First-principles data

Q: What does DFT (r2SCAN) give for rhombohedral strontium hafnium oxide Sr₂Hf₇O₁₆ (space group R-3, #148)?
A: The rms displacement along one axis at 298 K (Sr) is 0.070 Å, the rms displacement along one axis at 298 K (Hf) is 0.055 Å and the rms displacement along one axis at 298 K (O) is 0.072 Å.